| compound | space group | functional | result |
|---|---|---|---|
| BiKMn | P4/nmm | r2SCAN+rVV10 | volume of the conventional unit cell 183.8 Å³; number of atoms in the cell 6; volume per atom 30.63 Å³ |
| C2H6Cd | P2_1/c | rVV10 | volume of the conventional unit cell 371.2 Å³; number of formula units Z 4 |